DFT results

Compound; Space group; System; Theory; Result
Ge1 Si1 Zr1; Cmcm, No. 63; -; r2SCAN meta-GGA; "mean Bader effective charge QB of Zr 1.46 e; mean Bader effective charge QB of Ge -0.54 e; mean Bader effective charge QB of Si -0.91 e"
Au1 Sb1 Sn2; R3m, No. 160; -; DFT (PBEsol); mean atomic volume 25.8 Å^3/atom
C2 Cs2 Mn1 O6; R-3m, No. 166; -; r²SCAN+U; mean atomic volume 15.8 Å^3/atom
LaTi2Fe9; R-3m; -; r2SCAN meta-GGA; electronic density of states at the Fermi level N(EF) 0.56 per eV per atom
LaCuTe2; P-421m; -; r²SCAN+rVV10; mean atomic volume 31.9 Å^3/atom
Al2 Ca1 Ge2 O8; P-3, No. 147; -; r2SCAN meta-GGA; static relative permittivity 6.9
cubic ThO2; -; temp. 300 K; r2SCAN meta-GGA; "ω at 50% κph accumulation (100 nm grains) 125 1/cm; ω at 90% κph accumulation (100 nm grains) 349 1/cm"
O8 Ru3 Sr2; C2/m, No. 12; double counting: fixed, bands: r2scan, kelvin: 600; r²SCAN+DMFT at 600 K with a fixed double counting; magnetic-ion PDOS normalized to the total DOS at the poorer DMFT gap edge (0 when the gap is absent or determined by a wide band) 0.00 %
O22 V9; P-1, No. 2; -; r²SCAN+U; heat of formation -2.28 eV per atom
Ba2 Hf1 S2 Se2; I4/mmm, No. 139; (100) face, 12.3 Å thick film; r²SCAN+rVV10; surface energy per unit area 0.70 J/m^2
C10H6N2S2; C2/c, No. 15; -; r²SCAN+rVV10; stiffness matrix element C46 -3.0 GPa
CoFeRhO4; P4122; -; r²SCAN+U; "Pugh ratio (K/G) 3.35; longitudinal sound velocity vL 6.61 km/s; shear sound velocity 3.06 km/s; average sound velocity 3.44 km/s; Debye characteristic temperature 462 K; minimum phonon thermal conductivity 1.4 W/(m K)"